{"compound": "Y4Rh2Ga", "space_group": "R-3m", "method": "r2SCAN", "energy above hull [meV/atom]": 85, "cohesive energy [eV/atom]": 4.99, "states at Fermi level [per eV per atom]": 0.56, "unenhanced Sommerfeld coefficient [mJ/(mol K²)]": 9.24, "density [g/cm³]": 6.42}
{"compound": "Nb9Pt4Ga", "space_group": "I4/mcm", "method": "r2SCAN", "energy above hull [meV/atom]": 14, "cohesive energy [eV/atom]": 6.48, "states at Fermi level [per eV per atom]": 0.73, "unenhanced Sommerfeld coefficient [mJ/(mol K²)]": 24.2, "density [g/cm³]": 11.78, "formation energy with spin-orbit coupling [eV/atom]": -0.527}
{"compound": "ScGeNbO6", "space_group": "P42nm", "method": "r2SCAN", "vibrational entropy (50 K) [J/(mol K)]": 5.4, "vibrational entropy (100 K) [J/(mol K)]": 27.9, "vibrational entropy (200 K) [J/(mol K)]": 89.1, "vibrational entropy (298 K) [J/(mol K)]": 147.6, "vibrational entropy (600 K) [J/(mol K)]": 279.0, "vibrational entropy (1000 K) [J/(mol K)]": 387.9}
{"compound": "SrCuZn", "space_group": "P-6m2", "method": "r2SCAN", "energy above hull [meV/atom]": 30, "cohesive energy [eV/atom]": 2.53, "states at Fermi level [per eV per atom]": 0.53, "unenhanced Sommerfeld coefficient [mJ/(mol K²)]": 3.75, "density [g/cm³]": 5.07}
{"compound": "MoWSi2C4", "space_group": "P3m1", "method": "PBEsol+DMFT", "electronic heat capacity coefficient γ [mJ/(mol K²)]": 8.048}
{"compound": "FrLiAmO3", "space_group": "Cmcm", "method": "r2SCAN", "energy above hull [meV/atom]": 0.0, "states at Fermi level [per eV per atom]": 0.26, "unenhanced Sommerfeld coefficient [mJ/(mol K²)]": 3.66, "density [g/cm³]": 8.15, "formation energy with spin-orbit coupling [eV/atom]": -2.449}
{"compound": "LaY4Cu5", "space_group": "P4/mmm", "method": "r2SCAN", "energy above hull [meV/atom]": 30, "cohesive energy [eV/atom]": 4.18, "states at Fermi level [per eV per atom]": 0.61, "unenhanced Sommerfeld coefficient [mJ/(mol K²)]": 14.3, "density [g/cm³]": 6.30}
{"compound": "Sr2Ag3", "space_group": "Cmcm", "method": "r2SCAN", "energy above hull [meV/atom]": 17, "cohesive energy [eV/atom]": 2.71, "states at Fermi level [per eV per atom]": 0.46, "unenhanced Sommerfeld coefficient [mJ/(mol K²)]": 5.45, "density [g/cm³]": 5.74}